First-principles data

FeSeO (P21/c) was studied in DFT (PBEsol), where its cell volume equals 139.6 Å³ and its number of atoms in the cell equals 12.
Within PET-OMat-S (machine-learned potential), ScAl3N4 (Pm-3m) is found to have a cell volume (8 atoms) of 75.13 Å³.
rhombohedral Ni7Mo6 (R-3m) was studied in DFT (PBEsol), where its cell volume (hexagonal axes, Z = 3) equals 485.7 Å³ and its volume per atom equals 12.45 Å³.
alpha-ZrNCl (Pmmn) was studied in DFT (r2SCAN), where its cell volume (6 atoms) equals 123.4 Å³.
rhombohedral CuAu2Ge4 (R-3m) was studied in PET-OMat-S (machine-learned potential), where its cell volume (hexagonal axes, 21 atoms) equals 404.8 Å³ and its volume per atom equals 19.28 Å³.
rhombohedral GaSiP (R3m) was studied in OFR2, where its cell volume (hexagonal axes, 18 atoms) equals 359.9 Å³.
tetragonal IrLaMgGe2 (I-4m2) was studied in DFT (r2SCAN), where its cell volume (Z = 2) equals 196.7 Å³.
Within PET-OMat-S (machine-learned potential), rhombohedral SnFe2PbO6 (R3) is found to have a cell volume (hexagonal axes) of 377.0 Å³ and a number of atoms in the cell of 30.
Within SevenNet-l3i5+D3(BJ) (machine-learned potential), orthorhombic TiSe2 (Pca21) is found to have a cell volume of 238.4 Å³ and a number of formula units Z of 4.
wurtzite InN (P63mc) was studied in DFT (PBE), where its cell volume equals 65.18 Å³, its number of atoms in the cell equals 4 and its volume per atom equals 16.29 Å³.
Within DFT (r2SCAN), monoclinic AgCuSiSe3 (P21) is found to have a cell volume (Z = 2) of 271.6 Å³ and a volume per atom of 22.63 Å³.
Within DFT (r2SCAN), 3R-ZrCl2 is found to have a cell volume (hexagonal axes, 9 atoms) of 203.0 Å³ and a volume per atom of 22.56 Å³.